DFT results

1. monoclinic lithium iron chromium oxide LiFe4CrO8 (No. 12): r2SCAN+U shifted to the HSE06 gap threshold energy for direct absorption of 1 per micrometer 3.23 eV, calculated offset of the absorption onset above the band gap 0.61 eV, threshold energy for direct absorption of 10 per micrometer 3.46 eV, α_direct at λ = 589 nm 0.00 per μm, theoretical maximum power conversion efficiency of a 0.5 μm thick solar cell from direct absorption 2.1 %
2. monoclinic MnAl2I2Br6 (No. 12): r2SCAN+U+rVV10 shifted to the HSE06 gap threshold energy for direct absorption of 1 per micrometer 4.65 eV, calculated offset of the absorption onset above the band gap 0.23 eV, threshold energy for direct absorption of 10 per micrometer 5.20 eV, α_direct at λ = 589 nm 0.00 per μm, theoretical maximum power conversion efficiency of a 0.5 μm thick solar cell from direct absorption 0.0 %